[r²SCAN] RbPtAtO6 (P312): electron density-of-states effective mass = 3.0 m_e, 300 K effective density of conduction-band states NC = 1.3e+20 cm^-3, ΔE to next CB = 1.98 eV, valence-band hole effective mass = 4.7 m_e, mh* (DOS) = 12 m_e, Nv at 300 K = 9.8e+20 cm^-3
[r²SCAN with hybrid band edges] amorphous Al0.5B0.5O0.33N0.78 on GaN (remark: a learned potential made the glass; this method failed a lab check: barrier for electrons): conduction band offset (Al0.5B0.5O0.33N0.78 relative to GaN) = 2.572 eV
[r²SCAN+rVV10] CdCsBr2F (P4/mmm): effective mass of electrons in the (001) plane = 0.24 m_e, conduction-band effective mass along c = 0.41 m_e
[r²SCAN+rVV10] La2CaP2 (P4/mbm): ε2 at 0.5 eV excluding the intraband (Drude) term = 9.0, ε2 at 0.75 eV excluding the intraband (Drude) term = 16, ε2 at 1 eV excluding the intraband (Drude) term = 15, ε2 at 1.25 eV excluding the intraband (Drude) term = 14, ε2 at 1.5 eV excluding the intraband (Drude) term = 7.7, ε2 at 2 eV excluding the intraband (Drude) term = 8.3
[r²SCAN] Au3NiLa2 (Pmm2) (remark: elastically unstable): C11 = 90.2 GPa, C12 = 52.1 GPa, C13 = 62.9 GPa, C22 = 136 GPa, C23 = 106 GPa, C33 = 134 GPa
[GGA-PBEsol] NiZnScMg (F-43m): ΔEf = -0.29 eV atom⁻¹
[r²SCAN] CuNb3N (Cmcm): bulk elastic modulus = 222 GPa
[r²SCAN+rVV10] In2AgSbTe2 (I-4m2) (remark: no self-trapped carrier was found): stabilisation energy of the self-trapped hole relative to the delocalised hole = 0.00 eV
[r²SCAN] a-Zn-Sn-Si-O (cation ratio Zn:Sn:Si = 64:20:16) (remark: a learned potential made the glass): static relative permittivity = 12.2
[r²SCAN+U] La2CeNiO6 (P4/mmm): elastic shear modulus = 68 GPa, Young's modulus = 177 GPa
[r²SCAN] Ga_Si at the rough SiO2/Si(001) interface, 1.69×10¹⁴ per cm² (remark: includes band bending; an idealized interface; this method failed its lab check): ΔV_dopant (electron energy, SiO2 − Si) = 0.29 eV
[LC-ωPBE] corundum-type Ta2Mg4O9 (P-3c1), on the r2SCAN structure: calculated lowest direct bandgap = 11.60 eV
[r²SCAN] Ru4FeHf3 (P4/mmm): bulk elastic modulus = 211 GPa
[r²SCAN] Sn3TlNa5 (P2_1/c): b-axis hole effective mass = 0.44 m_e, hole effective mass mh* at 5° from [001] = 0.49 m_e, hole eff. mass (5° from bc-plane normal) = 1.9 m_e
[HSE] VKH2Cl8 (P-1): calculated bandgap energy = 1.93 eV
[r²SCAN] SmRbO2 (R-3m), at 300 K: a-axis κph within one 100 nm crystallite = 6.1 W m⁻¹ K⁻¹, b-axis κph within one 100 nm crystallite = 6.1 W m⁻¹ K⁻¹, phonon thermal conductivity in the c direction inside one 100 nm grain = 2.5 W m⁻¹ K⁻¹
[r²SCAN] AlIn5Nb (P-1): mass per unit volume = 6.89 g/cm3, cohesive energy = 3.21 eV atom⁻¹, N(EF) = 0.45 per eV per atom
[r²SCAN] Ga3Co (Pnma): magnetic moment per atom = 0.00 Bohr magnetons per atom
[a fit to the RPA's screening (on r²SCAN's bands)] HfCu2Se3 (C2/m): screening parameter μ = 1.29 Å⁻¹
[GGA-PBEsol] MoVC (P31m): lowest zone-center optical phonon frequency (negative if imaginary) = 168.5 1/cm, basal-plane resistivity due to electron-phonon scattering at 300 K = 39.79 μΩ-cm, ρc (phonon-limited, 300 K) = 31.24 μΩ-cm, total EPC strength λ = 0.503, electron mean free path λ (300 K) = 3.283 nm
[r²SCAN] Sr3IrIn (Pmmn): electric field gradient Vzz at In = 14.5 ×10²¹ V/m², asymmetry parameter η of the In EFG tensor = 0.39, magnitude of the In quadrupole coupling constant = 271 MHz, highest-frequency In NQR line = 44.6 MHz
[r²SCAN] Al2CoFe (P4/mmm): C11 = 312 GPa, C12 = 68.6 GPa, C13 = 102 GPa, C33 = 218 GPa, C44 = 115 GPa, C66 = 130 GPa
[r²SCAN] AlGa8Mg2 (P4/mmm): unscreened Drude ħω_p = 8.41 eV, minimum unscreened ħω_p over polarizations = 7.79 eV, first (lowest) plasmon energy = 13.81 eV, −ε1/ε2 at 633 nm = 1.5, αs (opaque sample) = 14 %, visible light transmittance of a 10 nm film = 10 %
[r²SCAN+rVV10] MnCe2Na3Se6 (C2/m): 5d orbital population per Ce atom (occupied states) = 2.0, 4f orbital population per Ce atom (occupied states) = 1.1, centre of gravity of the occupied Ce 4f states with respect to the Fermi energy = -0.71 eV, 3d orbital population per Mn atom (occupied states) = 5.3, centre of gravity of the occupied Mn 3d states with respect to the Fermi energy = -3.09 eV, 4p orbital population per Se atom (occupied states) = 4.8
[r²SCAN + spin-orbit coupling] IrFeMnSi (F-43m): orbital magnetic moment of iron with spins along [1 −1 1] = -0.005 μ_B, orbital magnetic moment of iron with spins along [110] = -0.002 μ_B
[r²SCAN] Cs2TlGaCl6 (P4/mmm): density of electronic states g(E) within roughly 0.2 eV on either side of the Fermi level = 0.156 states/eV per atom
[r²SCAN+rVV10 with HSE06 band edges] AlAgTeSe (I2_12_12_1), N substitutional on Te (N_Te), in the growth that favours it most: defect formation energy at mid-gap = 2.62 eV
[r²SCAN] rock-salt MgS, electron trapped by its own lattice distortion (remark: no self-trapped carrier was found): polaron stabilization energy = 0.00 eV
[r²SCAN] K3ScCr2S6 (C2/m): energy above hull (E_hull) = 19 meV per atom, cohesive energy = 4.11 eV atom⁻¹, mass per unit volume = 2.98 g/cm3
[r²SCAN+rVV10 with HSE06 band edges] CdHgTe2 (P-4m2), interstitial H (H_i): ε(+1/0) − Ev = 0.72 eV, Ec − ε(+1/0) = 0.00 eV
[r²SCAN] Sc4SiS2 (Cmcm): average Sc Bader charge = 1.43 e, average Si Bader charge = -2.25 e, average S Bader charge = -1.73 e
[r²SCAN] ZrCu2O5 (I4/mcm): ΔEf = -1.47 eV atom⁻¹